Calculated properties

| crystal | space group | theory | electronic density of states N(EF) with SO coupling [per eV per atom] |
|---|---|---|---|
| cubic Co₂PtTe₄ | Fd3̄m | r2SCAN | 0.31 |